Computed values

1. K2Li3IrO6 (#12): r²SCAN cell volume 310.8 Å³, number of atoms in the cell 24
2. Zr2CN (#141): r²SCAN cell volume 201.1 Å³, number of atoms in the cell 16
3. CaYPt4Zn2 (P-6m2): HSE12s cell volume (8 atoms) 152.7 Å³
4. CoPdB2 (#14): GGA-PBEsol cell volume 142.2 Å³, number of formula units Z 4
5. Mn2Fe2Pd3 (#44): r²SCAN (remark: doubtful: it relaxed to a cell whose proportions differ from the given one's by over 8%) cell volume 199.0 Å³, number of formula units Z 2
6. Ni2RhZnN (#123): r²SCAN cell volume 55.95 Å³, number of formula units Z 1
7. YInSe3 (#8): BEEF-vdW cell volume (10 atoms) 310.8 Å³
8. CsLaCdTe3 (#63): r²SCAN cell volume (Z = 4) 985.0 Å³
9. PdGeS4 (#2): DFT-LDA cell volume (6 atoms) 107.0 Å³
10. Zr2SnTiTe8 (#12): rev-vdW-DF2 cell volume (24 atoms) 745.8 Å³
11. ZrTiO4 (I-4m2): GGA-PBE cell volume (12 atoms) 157.6 Å³
12. CrRh3O6 (R3): r2SCAN+U cell volume (hexagonal axes, 30 atoms) 311.4 Å³
13. SrPt2In3 (#63): r²SCAN cell volume (Z = 4) 542.2 Å³, volume per atom 22.59 Å³
14. Ti2PtNiGe2 (P-4m2): BLYP cell volume 103.7 Å³, number of atoms in the cell 6
15. C8H11Cl2CuN2 (#2): r2SCAN+rVV10 cell volume 477.1 Å³, number of formula units Z 2
16. Mo2RuNi (Cmmm): GGA-PBEsol cell volume 108.8 Å³, number of formula units Z 2
17. LaTaO4 (#13): r²SCAN cell volume (Z = 2) 165.8 Å³
18. InAlAs2 (P-3m1): r²SCAN cell volume 82.84 Å³, number of formula units Z 1
19. MgHfO3 (#161): GGA-PBE cell volume (hexagonal axes) 347.3 Å³, number of formula units Z 6
20. V2SnO6 (#8): r²SCAN cell volume (Z = 2) 200.9 Å³
21. La4AsO2 (#12): r2SCAN+rVV10 cell volume 340.8 Å³, number of atoms in the cell 14
22. Cd4Zn3HgSe4Te4 (#8): GGA-PBEsol cell volume 923.3 Å³, number of formula units Z 2
23. NaSn2 (#139): GGA-PBEsol cell volume 161.6 Å³, number of atoms in the cell 6
24. Mg2Al17 (#166): r²SCAN cell volume (hexagonal axes) 1014 Å³, number of formula units Z 3, volume per atom 17.79 Å³